DFT-r2SCAN run on BaAl2C4N8 [P21212] finished: mean atomic volume = 12.7 Å3/atom
DFT-HSE06 run on 2H-WS2 [P63/mmc], vacancy–vacancy complex (V_S–V_W) finished: pair binding energy (positive if bound) for V_S^{0} + V_W^{0} -> (V_S-V_W)^{0} = 2.24 eV, pair binding energy (positive if bound) for V_S^{0} + V_W^{2-} -> (V_S-V_W)^{2-} = 1.98 eV
r²SCAN+U run on Pt2CoO6 [P-31m] (remark: metallic, and in good metals electrons carry most of the heat) finished: K/μ = 2.28, speed of sound (longitudinal) = 5.24 km/s, transverse wave speed cT = 2.75 km/s, Debye sound velocity vD = 3.08 km/s, Debye temperature (ΘD) = 416 K, κ_min = 1.2 W m-1 K-1
HSE06 + spin-orbit coupling run on SnZnCuAgTe4 [I-4] finished: ratio of a-axis electrical conductivity to relaxation time at 300 K without doping = 0.0085 ×10¹⁸ per Ω m s, ratio of a-axis electrical conductivity to relaxation time at 600 K without doping = 0.32 ×10¹⁸ per Ω m s, ratio of a-axis electrical conductivity to relaxation time at 900 K without doping = 1.4 ×10¹⁸ per Ω m s, σc/τ (undoped, 300 K) = 0.0072 ×10¹⁸ per Ω m s, σc/τ (undoped, 600 K) = 0.26 ×10¹⁸ per Ω m s, σc/τ (undoped, 900 K) = 1.1 ×10¹⁸ per Ω m s
r²SCAN with HSE06 band edges run on CaBi6V4O20 [P-1], O vacancy, site 2i at 0.06 0.81 0.42 (remark: further charges may be stable) finished: spectral width of the emission at T = 300 K (h⁺ capture, initial q = +1) = 0.58 eV
DFT-r2SCAN run on Cu2LiKBr4(001) surface [I222], film 8.3 angstroms in thickness finished: surface energy = 0.11 J m⁻²
DFT-r2SCAN run on Li2Zn3P2H2 [P3m1] finished: enthalpy of formation = -0.40 eV per atom
r²SCAN+rVV10 run on amorphous germanium silicon titanium oxide (Ge0.54Si0.26Ti0.2O2) (remark: a learned potential made the glass) finished: ρ = 3.25 g/cc
r²SCAN and r²SCAN+rVV10 run on C4H14F5N2Sc [Ibam] finished: electronic part of the relative permittivity (εel) = 2.30, ionic contribution to the dielectric constant = 3.66, refr. index = 1.52, birefringence Δn = 0.018, normal-incidence reflectance below the band gap = 0.042, electronic polarisability = 15.3 Å³ per formula unit
PET-OMat-S (machine-learned potential) run on AlPd2Pt [P4/mmm] finished: B0 = 183 GPa
r²SCAN+rVV10 with HSE06 band edges run on cubic sodium chloride (100)/tetragonal barium titanate (100) junction finished: VBM of NaCl relative to BaTiO3 = -0.190 eV, CBM of NaCl relative to BaTiO3 = 3.21 eV
r²SCAN+rVV10 run on VNb2Te2Se4 [P3m1] finished: net spin moment = 0.08 Bohr magnetons per atom